| Compound | Symmetry | Case | Functional | c-axis lattice thermal conductivity at 300 K from the Boltzmann transport equation with r2SCAN [W/m·K] |
|---|---|---|---|---|
| PoSe2 | P-3m1 | temperature: 300 | r2SCAN+rVV10 | 1.53 |